Compound; Space group; System; Functional; Remark; Result
Ba₂Sn; #62; electrons in the conduction band; r²SCAN + SOC; The undoped crystal's own electrons and holes change the coefficient by 10 μV/K or more up to 10¹⁹ per cm³ at 600 K and up to 10¹⁹ at 900 K, and the second set's often at heavier doping and lower temperature too. Those values hang on the gap, and on giving electrons and holes the same relaxation time. r2SCAN usually makes a gap too narrow. HSE06 gives these bands a gap of 0.38 eV; "Seebeck coefficient at 300 K (doping 1e+18 per cm³) -342 μV/K; Seebeck coefficient at 300 K (doping 1e+19 per cm³) -165 μV/K; Seebeck coefficient at 300 K (doping 1e+20 per cm³) -55 μV/K"
RbPt₂Se₃; #166; electrons in the conduction band; r²SCAN + SOC; The undoped crystal's own electrons and holes change the coefficient by 10 μV/K or more up to 10¹⁸ per cm³ at 900 K, and the second set's often at heavier doping and lower temperature too. Those values hang on the gap, and on giving electrons and holes the same relaxation time. r2SCAN usually makes a gap too narrow. HSE06 gives these bands a gap of 1.53 eV; "Seebeck coefficient at 300 K (doping 1e+18 per cm³) -483 μV/K; Seebeck coefficient at 300 K (doping 1e+19 per cm³) -288 μV/K; Seebeck coefficient at 300 K (doping 1e+20 per cm³) -118 μV/K; Seebeck coefficient at 300 K (doping 1e+21 per cm³) -31 μV/K"
SrZrSi₃O₉; #188; electrons in the conduction band; r²SCAN + SOC; -; "Seebeck coefficient at 300 K (doping 1e+18 per cm³) -466 μV/K; Seebeck coefficient at 300 K (doping 1e+19 per cm³) -272 μV/K; Seebeck coefficient at 300 K (doping 1e+20 per cm³) -116 μV/K; Seebeck coefficient at 300 K (doping 1e+21 per cm³) -94 μV/K"
Sr₅As₂P₆; #12; hole carriers; r²SCAN + SOC; The undoped crystal's own electrons and holes change the coefficient by 10 μV/K or more up to 10¹⁸ per cm³ at 900 K, and the second set's often at heavier doping and lower temperature too. Those values hang on the gap, and on giving electrons and holes the same relaxation time. r2SCAN usually makes a gap too narrow. HSE06 gives these bands a gap of 1.70 eV; "Seebeck coefficient at 300 K (doping 1e+18 per cm³) 541 μV/K; Seebeck coefficient at 300 K (doping 1e+19 per cm³) 344 μV/K; Seebeck coefficient at 300 K (doping 1e+20 per cm³) 162 μV/K; Seebeck coefficient at 300 K (doping 1e+21 per cm³) 56 μV/K"
YCd₄O(BO₃)₃; #8; hole carriers; r²SCAN + SOC; -; "Seebeck coefficient at 300 K (doping 1e+18 per cm³) 653 μV/K; Seebeck coefficient at 300 K (doping 1e+19 per cm³) 455 μV/K; Seebeck coefficient at 300 K (doping 1e+20 per cm³) 259 μV/K; Seebeck coefficient at 300 K (doping 1e+21 per cm³) 89 μV/K"
molybdenum dinitride; #187; hole carriers; HSE06 + SOC; -; "Seebeck coefficient at 300 K (doping 1e+18 per cm³) 361 μV/K; Seebeck coefficient at 300 K (doping 1e+19 per cm³) 175 μV/K; Seebeck coefficient at 300 K (doping 1e+20 per cm³) 69 μV/K"
La3ScO6; R-3; electrons; HSE06 + SOC; -; "Seebeck coefficient at 300 K (doping 1e+18 per cm³) -439 μV/K; Seebeck coefficient at 300 K (doping 1e+19 per cm³) -249 μV/K; Seebeck coefficient at 300 K (doping 1e+20 per cm³) -129 μV/K; Seebeck coefficient at 300 K (doping 1e+21 per cm³) -113 μV/K"
SrCa2SbN; P4/mmm; electrons; HSE06 + SOC; -; "Seebeck coefficient at 300 K (doping 1e+18 per cm³) -395 μV/K; Seebeck coefficient at 300 K (doping 1e+19 per cm³) -207 μV/K; Seebeck coefficient at 300 K (doping 1e+20 per cm³) -69 μV/K"